Simulation summary

Calculations on AuHf₃Sb₂Zr₃ (#189) with DFT (r2SCAN) yield a cell volume (9 atoms) of 196.7 Å³.

With r2SCAN+U, we obtain for Al₂CoO₈Te (#65) a unit cell volume (24 atoms) of 226.3 Å³.

Calculations on InKSe₂ (#122) with PET-OMat-S (machine-learned potential) yield a unit cell volume of 553.6 Å³ and a number of formula units Z of 4.

Calculations on Hg2SSe (I-42d) with TM yield a unit-cell volume of 441.1 Å³ and a number of atoms in the cell of 16.